Computed values

Ga4PAs2Sb in I-4, tetragonal by WC -> cell volume 378.5 Å³, number of formula units Z 2
ordered BaSe0.5S0.5 in R-3m, rhombohedral by HSE -> unit cell volume (hexagonal axes, 12 atoms) 415.4 Å³
Cu2FeGeSe4 in Pmn21, orthorhombic by MACE-MPA-0 (machine-learned potential) (remark: not the ground state) -> cell volume (Z = 2) 356.5 Å³
TmCoSn in Pnma, orthorhombic by r²SCAN -> cell volume (12 atoms) 242.2 Å³
PbTaO3 in Pm-3m, cubic by SevenNet-0 (machine-learned potential) -> cell volume (Z = 1) 68.48 Å³
cubic ReO3 by r2SCAN+rVV10 -> unit cell volume (4 atoms) 53.19 Å³
ScTiNi2 in P4/mmm, tetragonal by PET-OMat-S (machine-learned potential) -> volume of the conventional unit cell 59.25 Å³, number of formula units Z 1
Sc2SbSe in R-3m, rhombohedral by GGA-PBEsol -> volume of the unit cell (hexagonal axes) 263.4 Å³, number of formula units Z 3, volume per atom 21.95 Å³
Cu3In in Fm-3m by GGA-PBEsol -> unit cell volume (Z = 4) 219.0 Å³
LaNi12B6 in Cmc21, orthorhombic by LAK -> unit-cell volume 804.8 Å³, number of formula units Z 4, volume per atom 10.59 Å³
ZrSn3O8 in Pmn21, orthorhombic by r²SCAN -> cell volume (Z = 2) 295.0 Å³
CaTi2Ga4 in I4/mmm, tetragonal by HSE03 -> unit cell volume (14 atoms) 251.4 Å³
LiPt in P-6m2, hexagonal by MACE-MPA-0 (machine-learned potential) -> unit cell volume 28.71 Å³, number of atoms in the cell 2, volume per atom 14.36 Å³
La3Ag11 in Immm, orthorhombic by r2SCAN+rVV10 -> volume of the conventional unit cell 607.6 Å³, number of formula units Z 2, volume per atom 21.70 Å³
Ca3SiN in Pm-3m, cubic by LDA -> cell volume V 102.8 Å³, number of formula units Z 1
Rb3Gd2O5 in P2/m, monoclinic by r²SCAN -> unit cell volume (20 atoms) 367.6 Å³
ErFeNiSn3 in I4/mmm, tetragonal by GGA-PBE -> volume of the unit cell (24 atoms) 511.0 Å³
AcGeO2N in P21, monoclinic by HSE -> volume of the unit cell (10 atoms) 159.4 Å³, volume per atom 15.94 Å³
CuSn2Sb3 in Cc, monoclinic by r²SCAN -> unit cell volume (Z = 4) 763.2 Å³
(S2F3)(AsF6) in P21, monoclinic by r2SCAN+D4 -> cell volume 367.2 Å³, number of atoms in the cell 24
half-Heusler ScRhTe by r²SCAN -> volume of the conventional unit cell 247.2 Å³, number of formula units Z 4
CsCuO2 in Cmcm, orthorhombic by r²SCAN -> unit cell volume (16 atoms) 373.4 Å³
TiPt2SSe5 in P3m1, trigonal by rev-vdW-DF2 -> volume of the unit cell (Z = 1) 188.2 Å³, volume per atom 20.91 Å³
Si4GeC3 in P-43m, cubic by GGA-PBEsol -> cell volume V 100.8 Å³, number of atoms in the cell 8
Y4RuIn3 in Im-3m, cubic by r²SCAN -> volume of the conventional unit cell (Z = 2) 394.1 Å³
ReAlSi in I4mm, tetragonal by r²SCAN -> volume of the conventional unit cell (Z = 2) 80.82 Å³
Cs2KSn2Br7 in I4/mmm, tetragonal by r2SCAN+rVV10 -> unit cell volume 961.9 Å³, number of atoms in the cell 24, volume per atom 40.08 Å³
V3CoIr2 in C2/m, monoclinic by r2SCAN+rVV10 -> unit cell volume (12 atoms) 154.3 Å³
TaV3Pt4 in I4/mmm, tetragonal by r²SCAN -> unit cell volume 233.1 Å³, number of atoms in the cell 16
WFeB8 in C2/m, monoclinic by GGA-PBE -> unit cell volume (Z = 2) 160.4 Å³
YNi2Si in Pnma, orthorhombic by r²SCAN -> unit-cell volume (16 atoms) 240.6 Å³
Zr3In in Pm-3m by r²SCAN -> unit cell volume 89.04 Å³, number of formula units Z 1, volume per atom 22.26 Å³